Crystal; Space group; Case; Functional; Result; observed
trigonal indium telluride InTe; P-3m1; -; r2SCAN+rVV10; "density ρ 5.63 g cm⁻³; energy relative to competing phases -36 meV/atom; E_coh per atom 3.01 eV/atom"; InTe (I4/mcm): density 6.29 g/cm³ (298 K)
hexagonal Si5C; P-6m2; point defect Ga_{Si} (site 3 of 5), site fraction 1/30; GFN1-xTB (tight binding); average DOS within approximately ±0.4 eV of the Fermi level 0.130 states/eV per atom; -